{"compound": "tetragonal Rb3Mn2Br7 (100) surface", "space_group": "I4/mmm, tetragonal", "system": "film 7.9 angstroms in thickness", "method": "r2SCAN+rVV10", "remark": "not the ground state", "total magnetic moment per atom [μB/atom]": 0.8}
{"compound": "tetragonal Fe3Ni12Ga", "space_group": "P4/mmm, tetragonal", "method": "DFT (r2SCAN)", "total magnetic moment per atom [μB/atom]": 1.1}
{"compound": "ScBeAs", "space_group": "P-6m2", "method": "r2SCAN+rVV10", "total magnetic moment per atom [μB/atom]": 0.0}
{"compound": "monoclinic Co2Ag2Ir3", "space_group": "Cm, monoclinic", "system": "(001)-plane biaxial strain: +1.6%, cell clamped out of plane", "method": "DFT (PBEsol)", "total magnetic moment per atom [μB/atom]": 0.6}
{"compound": "orthorhombic CoNi2Cu4", "space_group": "Immm, orthorhombic", "method": "DFT (r2SCAN)", "total magnetic moment per atom [μB/atom]": 0.4}
{"compound": "monoclinic Na3MgPu2S6", "space_group": "C2/m, monoclinic", "method": "DFT (r2SCAN)", "total magnetic moment per atom [μB/atom]": 0.8}
{"compound": "tetragonal TiNb", "space_group": "P4/nmm, tetragonal", "method": "DFT (r2SCAN)", "total magnetic moment per atom [μB/atom]": 0.0}
{"compound": "tetragonal CsRu2As2", "space_group": "I4/mmm, tetragonal", "method": "DFT (r2SCAN)", "total magnetic moment per atom [μB/atom]": 0.0}
{"compound": "orthorhombic MnWN2", "space_group": "Pbcm, orthorhombic", "method": "DFT (r2SCAN)", "total magnetic moment per atom [μB/atom]": 0.0}
{"compound": "tetragonal MnFe2ZnN", "space_group": "P4/mmm, tetragonal", "system": "(110)-plane biaxial strain: +2%, cell clamped out of plane", "method": "r2SCAN+rVV10", "total magnetic moment per atom [μB/atom]": 1.6}
{"compound": "tetragonal K2CoNpO6", "space_group": "I4/mmm, tetragonal", "method": "r2SCAN+U", "total magnetic moment per atom [μB/atom]": 0.0}
{"compound": "tetragonal TiMoCo2Ge2", "space_group": "P-42c, tetragonal", "method": "r2SCAN+rVV10", "total magnetic moment per atom [μB/atom]": 0.0}